Calculated properties

According to DFT-PBEsol, HfGeS in No. 129 has a modulus of rigidity (Hill average) of 91.68 GPa, an aggregate Young's modulus Y (VRH) of 225.7 GPa, an elastic modulus C11 of 245.5 GPa, an elastic modulus C12 of 86.73 GPa, an elastic modulus C13 of 79.40 GPa and an elastic modulus C33 of 275.9 GPa.

At the DFT-PBEsol level, MgGeN2 in R3m (+0.75% biaxial strain in the (0001) plane) shows a modulus of rigidity (Hill average) of 69.10 GPa, an aggregate Young's modulus Y (VRH) of 176.4 GPa, an elastic modulus C11 of 247.3 GPa, an elastic modulus C12 of 86.53 GPa and an elastic modulus C13 of 56.43 GPa.

At the PET-OMAD-S (machine-learned potential) level, Cu3InGa2O6 in No. 12 shows a modulus of rigidity (Hill average) of 53.13 GPa, an aggregate Young's modulus Y (VRH) of 142.6 GPa, a Γ-point frequency of the computational cell's topmost phonon branch of 679.7 cm^-1, an excess enthalpy over a mechanical mixture of R-3m CuGaO2 and R-3m CuInO2 of 14.19 meV atom⁻¹, a Poisson's ratio (Hill) of 0.342 and a polycrystalline longitudinal sound velocity of 5.900 km/s.

According to DFT-PBEsol, Al4AsN3 in No. 215 has a modulus of rigidity (Hill average) of 68.79 GPa, an aggregate Young's modulus Y (VRH) of 178.5 GPa, a Γ-point frequency of the computational cell's topmost phonon branch of 537.9 cm^-1, an excess enthalpy over a mechanical mixture of F-43m AlAs and F-43m AlN of 364.3 meV atom⁻¹, a Poisson's ratio (Hill) of 0.297 and a Vickers hardness (empirical model) of 10.39 GPa.